DFT results

GW (G₀W₀@r²SCAN) gives C14H12F4I2N2 (P21/c) a calculated band gap of 5.91 eV.

r²SCAN+SOC predicts that mobile electrons in Li2ZrTeO6 (R3) has a 600 K Seebeck coefficient when doped to 1e+18 carriers per cubic centimeter of -653 μV/K, a 600 K Seebeck coefficient when doped to 1e+19 carriers per cubic centimeter of -455 μV/K, a 600 K Seebeck coefficient when doped to 1e+20 carriers per cubic centimeter of -261 μV/K and a 600 K Seebeck coefficient when doped to 1e+21 carriers per cubic centimeter of -100 μV/K.

r²SCAN+rVV10 gives Y2As (Cmcm) an unscreened Drude plasma energy of 3.07 eV, an unscreened plasma energy (minimum over polarisation directions) of 2.27 eV, a lowest plasmon energy of 14.65 eV, an opaque-surface solar absorptance α_sol of 53 %, a luminous transmittance T_lum for a 10 nm thin film of 46 % and a width of the hyperbolic region of 0.00 eV.

DFT (r2SCAN) predicts that MnRhAl2 (P4/mmm) has an elastic stiffness C11 of 266 GPa, an elastic stiffness C12 of 46.9 GPa, an elastic stiffness C13 of 97.5 GPa, an elastic stiffness C33 of 168 GPa, an elastic stiffness C44 of 129 GPa and an elastic stiffness C66 of 104 GPa.

r²SCAN+SOC gives FeCoRh4Ga2 (P4/mmm) a net spin magnetization of 0.79 T.

r²SCAN+rVV10 predicts that a magnesium (10-10) (P63/mmc)/molybdenum diphosphide (010) (Cmc21) junction has a work of separation W_sep of 2.05 J m-2, a shortest interatomic distance across the interface of 2.67 Å and a junction contact potential of -1.28 eV.

DFT (r2SCAN) predicts that RuNbO4 (I41md) has a shear modulus of 100 GPa and a Young's modulus of elasticity of 265 GPa.

r²SCAN+rVV10 gives Lu4Po3S4 (C2/m) an energy above the convex hull of 6 meV atom⁻¹, a cohesive energy (E_coh) of 5.23 eV/atom, a crystal density of 8.27 g/cc and a DFT+SOC formation energy of -1.724 eV/atom.

DFT (r2SCAN) predicts that argyrodite Li6O(PO4)Cl has a minimum P–O interatomic distance of 1.54 Å, a minimum Li–O interatomic distance of 1.92 Å and a minimum Li–Cl interatomic distance of 2.90 Å.

r²SCAN shifted to the HSE06 gap gives CaAu2O4 (I41/a) a refractive index perpendicular to the c axis at 589 nm of 2.42 and a refractive index n_c at 589 nm of 2.63.

r²SCAN with the coupling to phonons gives Y2ZrBeB5 (P-6m2) (spin-orbit: if heavy) a γ (r2SCAN, with SOC correction if any) of 10.22 mJ/(mol K²).

DFT (r2SCAN) predicts that spinel ZnV2O4 has a formation energy of -2.40 eV/atom.